{"formula": "Ca2FeNbO6", "sg": "P21/c", "xc": "r2SCAN+U", "largest atomic moment [μB]": 3.92, "magnetisation [T]": 0.00, "lead of parallel spins over the best other order [meV per magnetic atom]": -190}
{"formula": "K2NaMnF6", "sg": "I4/m", "xc": "r2SCAN+U", "remark": "the magnetic order is undecided", "largest atomic moment [μB]": 3.29, "magnetisation [T]": 0.33, "lead of parallel spins over the best other order [meV per magnetic atom]": 0.0}
{"formula": "Sr3Ti2Tc2O11", "sg": "Cmm2, orthorhombic", "xc": "r2SCAN+U", "largest atomic moment [μB]": 1.44, "magnetisation [T]": 0.00, "lead of parallel spins over the best other order [meV per magnetic atom]": -431}
{"formula": "Li2CrCl2F2", "sg": "Fdd2, orthorhombic", "xc": "r2SCAN+U", "largest atomic moment [μB]": 3.08, "magnetisation [T]": 0.00, "lead of parallel spins over the best other order [meV per magnetic atom]": -10}